First-principles data

| Compound | Space group | Method | Result |
|---|---|---|---|
| cubic YPb₃ | Pm-3m, no. 221 | DFT (PBE) | unit-cell volume 117.6 Å³; number of formula units Z 1 |
| Hf2N2Po | P63/mmc | DFT (PBEsol) | unit-cell volume (10 atoms) 166.6 Å³ |